Calculated properties

Task: estimate the r²SCAN result for CAS2 (CaAl₂Si₂O₈) (space group P2₁, monoclinic).
Answer: average Bader volume per Ca atom 12.8 Å^3, average Bader volume per Al atom 3.5 Å^3, average Bader volume per Si atom 2.8 Å^3 and average Bader volume per O atom 18.2 Å^3

Q: What does r²SCAN give for YMg₄Au₂ (space group P4₂/mnm, tetragonal)?
A: The average Bader volume per Y atom is 18.0 Å^3, the average Bader volume per Mg atom is 9.0 Å^3 and the average Bader volume per Au atom is 48.2 Å^3.

Q: What does r²SCAN give for GaTaO4 (space group C2/m)?
A: The average Bader volume per Ga atom is 7.5 Å^3, the average Bader volume per Ta atom is 9.7 Å^3 and the average Bader volume per O atom is 14.2 Å^3.

Q: What does r²SCAN give for LaAg₆In₆ (space group Immm, orthorhombic)?
A: The average Bader volume per La atom is 24.4 Å^3, the average Bader volume per Ag atom is 19.7 Å^3 and the average Bader volume per In atom is 22.3 Å^3.